Calculated properties

[r2SCAN with spin–orbit coupling] LuCuS2 in P3m1: undoped Seebeck coefficient with scattering by density of states (900 K) = 188 μV/K
[HSE06] KFrPo4 in P4/mmm, #123: calculated band gap = 0.00 eV
[r²SCAN] HgLiPS4 in I-4, #82, T/K = 300: median free path (heat carriers) = 31 nm, median speed (heat carriers) = 1.7 km/s, median lifetime (heat carriers) = 18 ps
[r2SCAN+rVV10] ordered SnSe0.5S1.5 in P-1, #2: shear modulus = 20.8 GPa, Young's modulus = 51.8 GPa, Poisson ratio = 0.24, density = 4.71 g/cm³, hydrostatic bulk modulus = 24.1 GPa, universal anisotropy index = 6.1
[PBEsol] RbCs3N6Br2 in P4, #75: formation energy = -0.77 eV per atom
[r²SCAN] AgSc2YN in P4/mmm, #123: plasma frequency = 2.35 eV, rms Fermi velocity = 2.52 ×10⁵ m/s, resistivity times mean free path = 26.8 ×10⁻¹⁶ Ω m², lowest plasma frequency = 1.99 eV, highest plasma frequency = 2.52 eV, resistivity times mean free path along best axis = 24.3 ×10⁻¹⁶ Ω m²
[r²SCAN] IrLa2CaBa in P4/mmm, #123: resistivity times mean free path along worst axis = 30.6 ×10⁻¹⁶ Ω m²
[r2SCAN with spin–orbit coupling] chalcopyrite SnZnAs2, electrons (remark: The undoped crystal's own electrons and holes change the coefficient by 10 μV/K or more up to 10¹⁸ per cm³ at 900 K, and the second set's often at heavier doping and lower temperature too. Those values hang on the gap, and on giving electrons and holes the same relaxation time. r2SCAN usually makes a gap too narrow. HSE06 gives these bands a gap of 0.71 eV): Seebeck coefficient at 600 K (doping 1e+18 per cm³) = -169 μV/K, Seebeck coefficient at 600 K (doping 1e+19 per cm³) = -80 μV/K
[r²SCAN] CsAs4F13 in I-4, #82: energy above hull = 0.0 meV/atom, cohesive energy = 3.71 eV/atom, density = 3.70 g/cm³
[r2SCAN shifted to the HSE06 gap with spin–orbit coupling] ThRb2I2Cl4 in I4/mmm, #139: refractive index at long wavelengths = 1.78, electronic permittivity = 3.17, refractive index at 589 nm = 1.82, birefringence at long wavelengths = 0.060, birefringence at 589 nm = 0.073, Abbe number = 28
[r2SCAN+rVV10] C8H16Cl3N4S2Sb in P-1, #2: hole mass (at 13° from c) = 1.2 m_e, hole mass (at 22° from a) = 4.0 m_e, hole mass (at 14° from the normal to the ac plane) = 13 m_e
[r²SCAN] Na2C3O2 in C2/c, #15: field gradient Vzz (Na) = -0.74 ×10²¹ V/m², field gradient's asymmetry (Na) = 0.44, quadrupole coupling size (Na) = 1.86 MHz, highest NQR line (Na) = 0.960 MHz, field gradient Vzz (O) = -13.1 ×10²¹ V/m², field gradient's asymmetry (O) = 0.58
[MS2] FeB-type ThSi: formation energy = -0.60 eV per atom; vs observed: formation enthalpy -126 kJ/mol (298 K)
[r2SCAN+U] NaLiMn(CO3)(PO4) in P21: site moments (Mn) = 3.36 μB
[r2SCAN+rVV10 with HSE06 band edges] cubic InP(110)/SiC(110) [F-43m] heterostructure: valence offset (film less substrate) = 0.614 eV, conduction offset (film less substrate) = -0.227 eV
[rMGGAC] Au2InSb in P4/mmm, #123: calculated band gap = 0.00 eV
[r²SCAN] SnPuCuS3 in P21/m, #11: electron mass (at 14° from [101]) = 1.6 m_e, electron mass (at 15° from [10−1]) = 5.8 m_e, electron mass (along b) = 7.7 m_e
[r²SCAN] MgIn3 in Pm-3m: volume = 24.2 Å³ per atom
[r²SCAN] Zr5C4N in Immm, #71: electrons per atom (filled shells, Zr 4d) = 2.7, band centre from the Fermi level (filled shells, Zr 4d) = -3.63 eV, electrons per atom (filled shells, C 2p) = 3.3, band centre from the Fermi level (filled shells, C 2p) = -2.97 eV, electrons per atom (filled shells, N 2p) = 4.2, band centre from the Fermi level (filled shells, N 2p) = -4.36 eV
[r²SCAN] dhcp Y in P63/mmc: absorption of a small sphere in water (400 to 700 nm) = 21 μm²/μm³, absorption of a small sphere in water (700 to 1350 nm) = 6.3 μm²/μm³
[r²SCAN] Sn4AuPd3Ba2 in P-4m2, #115: states at the Fermi level per eV per atom of its element (Ba 5d) = 0.55, states at the Fermi level per eV per atom of its element (Pd 4d) = 0.25, states at the Fermi level per eV per atom of its element (Au 5d) = 0.12, states at the Fermi level per eV per atom of its element (Sn 5s) = 0.047, states at the Fermi level per eV per atom of its element (Sn 5p) = 0.61
[r²SCAN] Gd2O2Se in P-3m1: bulk modulus = 113 GPa
[r2SCAN+rVV10] Ti2VMo2 in R-3m: formation energy = -0.07 eV per atom
[r²SCAN] CuBa2O2F2 in I4/mmm, #139: rms displacement along one axis at 0 K (Ba) = 0.035 Å, rms displacement along one axis at 0 K (Cu) = 0.039 Å, rms displacement along one axis at 0 K (O) = 0.060 Å, rms displacement along one axis at 0 K (F) = 0.074 Å
[PBEsol] AuLa3S6 in P-1, #2, biaxial ε_∥ = -3.6%, (001) plane: lowest optical phonon at the zone centre (negative if imaginary) = 31.74 cm⁻¹
[r²SCAN] Am3AlS6 in Cmc21, #36: states at the Fermi level = 0.40 per eV per atom
[r2SCAN with HSE06 band edges] LiVO5Te in P212121, #19, Co_Li center (remark: further charges may be stable): unpaired electrons (charge +1) = 3
[r²SCAN] Ga2SiO4F2 in Pnma, #62: shear modulus = 89.6 GPa, Young's modulus = 224 GPa, Poisson ratio = 0.25, density = 4.83 g/cm³, hydrostatic bulk modulus = 149 GPa, universal anisotropy index = 0.18
[r2SCAN+rVV10] glassy Sn0.51Zn0.18In0.17Ga0.14O1.665 (remark: a learned potential made the glass): Cahill-Pohl minimum thermal conductivity at 300 K = 0.96 W/(m K), Cahill-Pohl minimum thermal conductivity at high temperature = 1.1 W/(m K), longitudinal speed of sound = 5.13 km/s, transverse speed of sound = 2.64 km/s
[HSE06 with spin–orbit coupling] Mo2RuSe4 in P-1, #2: undoped Seebeck coefficient (best conducting, 600 K) = 126 μV/K, undoped Seebeck coefficient (best conducting, 900 K) = 118 μV/K, undoped Seebeck coefficient (second, 600 K) = 112 μV/K, undoped Seebeck coefficient (second, 900 K) = 111 μV/K, undoped Seebeck coefficient (third, 600 K) = 195 μV/K, undoped Seebeck coefficient (third, 900 K) = 134 μV/K
[r²SCAN] V4CrAl in C2/m: bulk modulus = 119 GPa
[PBEsol on HSE06 bands with spin–orbit coupling] MgS in F-43m, #216, holes: highest phonon energy = 54 meV